First-principles data

Q: What does r2SCAN+rVV10 give for Al1 Ba2 Ga1 Ge2 [P-6m2]?
A: The ρ is 5.17 g/cm3, the energy relative to competing phases is 6 meV/atom, the cohesive energy of the solid is 3.85 eV per atom and the DOS(E_F) is 0.43 per eV per atom.

Q: What does DFT (r2SCAN) give for Mn1 Ru2 Te1 [Fm-3m]?
A: The average volume per atom is 15.2 Å^3/atom.

Task: estimate the DFT (PBEsol) result for HgCdSeTe [Pmm2].
Answer: average volume per atom 31.5 Å^3/atom

Q: What does r2SCAN+rVV10 give for Eu2WO2N2 [I4/mmm]?
A: The average volume per atom is 13.7 Å^3/atom.

Q: What does r2SCAN+SOC give for hexagonal close-packed La (external pressure of 2 GPa) (remark: doubtful)?
A: The average Fermi velocity is 3.434 10⁵ m/s.

Q: What does DFT (r2SCAN) give for B2 H7 K1 [C2]?
A: The ρ is 0.99 g/cm3, the energy relative to competing phases is 46 meV/atom and the cohesive energy of the solid is 3.24 eV per atom.

Q: What does r2SCAN+U give for Mn2V3O8 [C2/m]?
A: The net magnetization is 0.00 Bohr magnetons per atom.

Task: estimate the PET-MAD-S 1.6 (machine-learned potential) result for alpha-Ti [P63/mmc] (-0.8% (0001) biaxial strain).
Answer: lowest Γ-point phonon frequency excluding acoustic modes (imaginary reported as negative) 120.7 cm^-1

Task: estimate the r2SCAN+rVV10 result for double perovskite Rb2NaInF6.
Answer: ρ 4.43 g/cm3, energy relative to competing phases -59 meV/atom and cohesive energy of the solid 4.13 eV per atom

Q: What does rev-vdW-DF2 give for a two-dimensional crystal of Ge1 S2 Sn1 (+1.5% in-plane uniaxial strain perpendicular to the shortest lattice vector)?
A: The strain energy per atom is 0.189 meV/atom and the uniaxial stress (tension positive) is 0.300 N/m.

Q: What does DFT (r2SCAN) give for Li4PtO4 [C2/m]?
A: The ρ is 5.31 g/cm3, the energy relative to competing phases is 30 meV/atom and the cohesive energy of the solid is 4.23 eV per atom.

Task: estimate the DFT (r2SCAN) result for Nb1 O1 [Pm-3m].
Answer: calculated bandgap energy 0.00 eV
As measured, it has a band gap of 0 eV (NaCl type, a metal, no gap).

Q: What does vdW-DF3-opt2 give for Br2 La5 Te4 [R-3m]?
A: The formation energy is -1.66 eV per atom.

Task: estimate the DFT (PBEsol) result for Mo3 N4 Ta1 [P-6m2].
Answer: lowest Γ-point phonon frequency excluding acoustic modes (imaginary reported as negative) 126.9 cm^-1, phonon-limited in-plane resistivity ρ_ab at room temperature 23.98 micro-ohm cm, c-axis electron-phonon resistivity at room temperature 117.7 micro-ohm cm, total EPC strength λ 1.019 and electronic mean free path at room temperature 3.406 nm

Task: estimate the DFT (r2SCAN) result for Pd3InBiSe2 [R-3m].
Answer: ρ 9.22 g/cm3, cohesive energy of the solid 3.54 eV per atom and DOS(E_F) 0.473 per eV per atom

Task: estimate the DFT (r2SCAN) result for Lu2 Se3 [Pnma].
Answer: rigidity modulus 39 GPa and Young's modulus of elasticity 100 GPa